Task: estimate the RPA@r²SCAN result for MoN (F-43m, cubic).
Answer: energy relative to the P63/mmc structure 447.7 meV/atom